First-principles data

Crystal & Symmetry & Theory & Result \\
\hline
Pd2GeSi & P21/m & DFT (r2SCAN) & unit cell volume 123.9 Å³; number of formula units Z 2 \\
AgInBi & F$\bar{4}$3m & r2SCAN+SOC & unit-cell volume 327.2 Å³; number of formula units Z 4; volume per atom 27.26 Å³ \\
In2Au2Sn3 & I4/mmm & PET-OMat-S (machine-learned potential) & cell volume V (14 atoms) 345.5 Å³; volume per atom 24.68 Å³ \\
K$_{2}$AgTlF$_{6}$ & Fm$\bar{3}$m & PET-OMat-S+D3(BJ) (machine-learned potential) & cell volume 740.9 Å³; number of formula units Z 4 \\
Mg$_{5}$Cu$_{2}$O$_{7}$ & I4/mmm & DFT (PBE) & cell volume V 268.9 Å³; number of formula units Z 2; volume per atom 9.605 Å³ \\
antiferroelectric KCN & - & BEEF-vdW & unit cell volume 144.5 Å³; number of formula units Z 2; volume per atom 24.09 Å³ \\
Hf$_{3}$Bi & Cmcm & DFT (r2SCAN) & unit cell volume 367.7 Å³; number of atoms in the cell 16 \\
Sr$_{2}$PtAuGa$_{12}$ & I4/mmm & DFT (r2SCAN) & unit-cell volume 631.6 Å³; number of formula units Z 2 \\